1. K2PdSe2 (space group Immm): PET-OMat-S (machine-learned potential) unit cell volume 279.8 Å³, number of formula units Z 2
2. hcp La (space group P6$_{3}$/mmc): PBE+SOC unit cell volume (2 atoms) 75.19 Å³
3. Ga1 S4 Sc6 (space group Cmcm): r²SCAN+rVV10 unit cell volume (44 atoms) 821.9 Å³
4. Ag15 Ir15 Pd2 S32 (space group P2): r²SCANh unit cell volume 1245 Å³, number of formula units Z 1
5. Al4 Co2 Pt1 Ti1 (space group Amm2): SevenNet-0 (machine-learned potential) (remark: doubtful: it relaxed to a cell whose proportions differ from the given one's by over 8%) unit cell volume (16 atoms) 217.6 Å³, volume per atom 13.60 Å³
6. Ca2 N3 P1 Sn1 Zr1 (space group Pm): DFT (PBEsol) unit cell volume (Z = 1) 124.8 Å³
7. F8 Na1 Np2 (space group C2/m): DFT (r2SCAN) unit cell volume 278.5 Å³, number of atoms in the cell 22
8. As1 Cd2 P3 (space group C2): DFT (PBEsol) unit cell volume 268.7 Å³, number of formula units Z 2
9. Ca8Bi3PO2 (space group Amm2): DFT (r2SCAN) unit cell volume (28 atoms) 715.5 Å³
10. Hf2 Si6 Ta1 (space group C222): DFT (r2SCAN) unit cell volume 277.2 Å³, number of formula units Z 2, volume per atom 15.40 Å³
11. Al1 B1 P2 (space group P3m1): optB88-vdW unit cell volume (8 atoms) 129.2 Å³, volume per atom 16.15 Å³
12. In1 Mn1 Rh2 (space group R$\bar{3}$m): DFT (PBEsol) unit cell volume (hexagonal axes, 12 atoms) 178.2 Å³, volume per atom 14.85 Å³
13. Ga1 Mg3 O1 (space group Pm$\bar{3}$m): DFT (r2SCAN) unit cell volume 75.92 Å³, number of formula units Z 1
14. Cr1 I2 (space group P6$_{3}$/mcm): r²SCAN+rVV10 unit cell volume 564.8 Å³, number of atoms in the cell 18
15. C5 Hf6 O1 (space group C2/m): DFT (r2SCAN) unit cell volume 297.4 Å³, number of atoms in the cell 24
16. Cs3 F1 H2 (space group I4/mmm): DFT (PBEsol) unit cell volume 344.7 Å³, number of atoms in the cell 12
17. Ag2 O3 Te1 (space group P2$_{1}$/c): r²SCAN+rVV10 unit cell volume (24 atoms) 352.6 Å³
18. inverse spinel Fe$_{3}$O$_{4}$: DFT (r2SCAN) unit cell volume 583.0 Å³, number of formula units Z 8
19. Hf4Ti3N7 (space group R-3m): DFT (r2SCAN) unit cell volume (hexagonal axes, Z = 3) 451.0 Å³
20. In3 Sb1 Te3 (space group I4$_{1}$32): r²SCAN+rVV10 unit cell volume (56 atoms) 1730 Å³
21. C1 Sn7 (space group Pmm2): DFT (r2SCAN) unit cell volume (Z = 1) 236.7 Å³
22. V6MoRh (space group Cmmm): DFT (PBEsol) unit cell volume (16 atoms) 211.2 Å³
23. ZrTi2N3 (space group C2/m): MACE-MPA-0 (machine-learned potential) unit cell volume (24 atoms) 253.9 Å³
24. Y2MnAsO7 (space group Imma): PBE+U unit cell volume (Z = 4) 515.7 Å³
25. Nb: DFT (PBE) unit cell volume 36.54 Å³, number of atoms in the cell 2
26. C1 Hf2 N3 Ti2 (space group Imm2): PET-OMat-S (machine-learned potential) unit cell volume (16 atoms) 175.2 Å³
27. Al6 Ba2 Cu1 Pd1 (space group R$\bar{3}$m): DFT (r2SCAN) unit cell volume (hexagonal axes, Z = 3) 682.8 Å³
28. Hf1 Mg2 O6 Si1 (space group Cc): DFT (PBEsol) unit cell volume 445.2 Å³, number of formula units Z 4, volume per atom 11.13 Å³
29. B2 PtAl: EAM (force field) unit cell volume (2 atoms) 30.84 Å³
30. rock-salt KCl (space group Fm-3m): AM05 unit cell volume (8 atoms) 256.3 Å³
31. Hf2 O8 Ti1 V1 (space group Pmm2): PET-OMat-S (machine-learned potential) unit cell volume 154.9 Å³, number of atoms in the cell 12, volume per atom 12.91 Å³
32. Mo1 Se1 Te3 V1 (space group P3m1): rev-vdW-DF2 unit cell volume 143.8 Å³, number of atoms in the cell 6, volume per atom 23.96 Å³